DFT results

* Ra2PuAmO6 [Fm-3m]: r²SCAN shifted to the HSE06 gap maximum theoretical PV efficiency for a 0.5-micrometer-thick absorber (direct absorption only) 27.0 %